r²SCAN+U run on CuCr2O6 in P-1 finished: mean atoms-in-molecules (AIM) charge on Cu = 1.29 e, mean atoms-in-molecules (AIM) charge on Cr = 2.15 e, mean atoms-in-molecules (AIM) charge on O = -0.93 e